Calculated properties

| compound | symmetry | case | functional | result | experiment |
|---|---|---|---|---|---|
| Sr$_2$Pr$_5$Pt$_7$ | Cmcm, no. 63 | - | r²SCAN+rVV10 | density 10.80 g/cm³; energy above competing phases 16 meV/atom; states at Fermi level 0.65 per eV per atom | - |
| NaCaFe$_4$P$_4$ | P4/mmm, no. 123 | spin-restricted | r²SCAN+rVV10 | density 4.93 g/cm³; cohesive energy 4.29 eV/atom; states at Fermi level 0.51 per eV per atom | - |
| Rb$_2$KFeF$_5$ | Ima2, no. 46 | - | r²SCAN+U | density 3.67 g/cm³; energy above competing phases 24 meV/atom | - |
| RbVMoCl6 | P3m1 | - | DFT-PBE | density 2.70 g/cm³; energy above competing phases 63 meV/atom; cohesive energy 3.66 eV/atom | - |
| TaRu$_3$C | Pm$\bar{3}$m, no. 221 | - | DFT-r2SCAN | density 12.60 g/cm³; energy above competing phases 205 meV/atom; states at Fermi level 0.64 per eV per atom | - |
| SnGeS$_2$ | Pm, no. 6 | - | optB86b-vdW | density 4.76 g/cm³ | - |
| Zn2NCl | I-42d | - | DFT-r2SCAN | density 4.56 g/cm³; energy above competing phases 14 meV/atom; cohesive energy 2.89 eV/atom | - |
| LiOsO$_4$ | P2/c, no. 13 | - | r²SCAN+rVV10 | density 6.80 g/cm³; energy above competing phases 8 meV/atom; cohesive energy 5.00 eV/atom; states at Fermi level 0.31 per eV per atom | - |
| ScIn$_2$GaBr$_6$ | Fm$\bar{3}$m, no. 225 | - | DFT-r2SCAN | density 4.01 g/cm³; energy above competing phases 112 meV/atom; cohesive energy 3.09 eV/atom | - |
| Al$_2$VO$_3$(OH)$_3$ | Pnma, no. 62 | - | r²SCAN+U+rVV10 | density 3.66 g/cm³; energy above competing phases 16 meV/atom | - |
| RbLi3Br4 | Pmn21, orthorhombic | - | DFT-r2SCAN | density 2.96 g/cm³; energy above competing phases 41 meV/atom; cohesive energy 3.12 eV/atom | - |
| LaPtP | P6$_3$/mmc, no. 194 | - | optB86b-vdW | density 9.63 g/cm³; energy above competing phases -94 meV/atom; states at Fermi level 0.29 per eV per atom | - |
| MgHfNi$_2$H$_6$ | Amm2, no. 38 | - | DFT-r2SCAN | density 7.03 g/cm³; energy above competing phases 34 meV/atom; cohesive energy 3.43 eV/atom; states at Fermi level 0.25 per eV per atom | - |
| NaCuMn2O6 | Cmcm | - | r²SCAN+rVV10 | density 4.64 g/cm³; energy above competing phases 61 meV/atom; cohesive energy 4.61 eV/atom | - |
| TbNiGa$_2$ | Cmmm, no. 65 | - | DFT-PBE | density 8.09 g/cm³; energy above competing phases -30 meV/atom; states at Fermi level 0.52 per eV per atom | - |
| Rh$_2$UO$_6$ | P4$_2$/mnm, no. 136 | - | DFT-PBEsol | density 8.56 g/cm³ | - |
| LiNiSb | R$\bar{3}$m, no. 166 | - | DFT-r2SCAN | density 6.09 g/cm³; cohesive energy 3.34 eV/atom; states at Fermi level 0.412 per eV per atom | - |
| Rb$_2$Ni$_5$Se$_5$ | I4/m, no. 87 | - | DFT-r2SCAN | density 5.38 g/cm³; energy above competing phases 49 meV/atom; cohesive energy 3.70 eV/atom; states at Fermi level 0.67 per eV per atom | - |
| NbOBr$_2$Cl | C2, no. 5 | - | vdW-DF3-opt2 | density 3.69 g/cm³; energy above competing phases 96 meV/atom | - |
| Na$_3$ScBr$_6$ | P2$_1$/c, no. 14 | - | r²SCAN+rVV10 | density 3.63 g/cm³; energy above competing phases 14 meV/atom; cohesive energy 3.50 eV/atom | - |
| Rb$_2$Au$_2$Cd | P4/mbm, no. 127 | - | DFT-r2SCAN | density 7.28 g/cm³; energy above competing phases 83 meV/atom; cohesive energy 2.09 eV/atom; states at Fermi level 0.26 per eV per atom | - |
| HCN | Imm2 | - | r²SCAN+D4 | density 1.15 g/cm³; energy above competing phases 505 meV/atom | - |
| CaMgSi | Pnma, no. 62 | - | r²SCAN+rVV10 | density 2.26 g/cm³; cohesive energy 3.46 eV/atom | - |
| PbGaGeH | P3m1 | - | DFT-r2SCAN | density 7.572 g/cm³; mean distance to the nearest neighbour 2.106 Å; lattice constant a 4.179 Å; mean distance from the Pb site to its 3 nearest neighbours 2.520 Å | - |
| GeAs$_4$Te$_7$ | P3m1, no. 156 | - | optB86b-vdW | density 6.40 g/cm³; energy above competing phases 45 meV/atom; states at Fermi level 0.07 per eV per atom | - |
| NaOH | P2$_1$/m, no. 11 | - | r²SCAN+rVV10 | density 2.28 g/cm³; cohesive energy 3.57 eV/atom | NaOH (Cmcm): density 2.03 g/cm³, cohesive energy 999.75 kJ/mol (298 K) |
| K3BaMgSi | P-3m1 | - | DFT-r2SCAN | density 1.53 g/cm³; energy above competing phases 116 meV/atom; cohesive energy 1.95 eV/atom; states at Fermi level 0.73 per eV per atom | - |
| Sc2OCl | P-3m1 | - | r²SCAN+rVV10 | density 3.58 g/cm³; energy above competing phases 76 meV/atom; cohesive energy 5.58 eV/atom; states at Fermi level 0.38 per eV per atom | - |
| Rb3V2Br7 | Cmmm | - | r²SCAN+U | density 3.82 g/cm³; energy above competing phases 37 meV/atom | - |
| AgAuS | P21 | - | DFT-r2SCAN | density 7.90 g/cm³; energy above competing phases -4 meV/atom; cohesive energy 3.19 eV/atom | AgAuS (petrovskaite): density 9.44 g/cm³ (X-ray density) |
| MnPtAl | P6$_3$/mmc, no. 194 | - | DFT-PBE | density 10.40 g/cm³; energy above competing phases 68 meV/atom; cohesive energy 4.92 eV/atom; states at Fermi level 0.56 per eV per atom | - |
| KAgSe | Cmcm, no. 63 | - | DFT-PBE | density 3.14 g/cm³; cohesive energy 2.71 eV/atom | KAgSe (PbFCl type, P4/nmm): density 4.84 g/cm³ (X-ray density, X-ray diffraction) |